crystal & space group & theory & lightness (L*) & CIELAB red-green coordinate a* & colour coordinate b* & C* (CIELAB color) \\
\hline
Pt2La3Si4 & C2/m, No. 12 & DFT-r2SCAN & 70 & 3 & -2 & 3 \\
In2Cd2Pd3 & R-3m, No. 166 & DFT-r2SCAN & 86 & 3 & 26 & 27 \\
Zn2Au8Pd & C2/m, No. 12 & DFT-r2SCAN & 84 & 2 & 11 & 11 \\
CoFe5 & P4/mmm, No. 123 & DFT-r2SCAN & 78 & 0.00 & 3 & 3 \\